1. MgSnS2 in Pmm2, No. 25: r2SCAN configurational energy (Pmmm ordering taken as zero) 2.209 meV per atom